CuCo2Fe3(PO4)6 in R3 by r2SCAN+U -> electron DOS effective mass 5.9 m_0, effective density of states at the conduction band edge at 300 K 3.6e+20 cm^-3, energy separation to the next conduction band of the same spin 0.62 eV, spin splitting between the conduction band edges 0.31 eV, effective mass (holes) 3.9 m_0, density-of-states mass m_d* for holes 5.9 m_0
In2H2Te2SO11 in C2/c by r2SCAN+rVV10 -> electron DOS effective mass 1.0 m_0, effective density of states at the conduction band edge at 300 K 2.6e+19 cm^-3, energy separation to the next conduction band 0.24 eV, effective mass (holes) 5.5 m_0, density-of-states mass m_d* for holes 5.2 m_0, N_V (300 K) 2.9e+20 cm^-3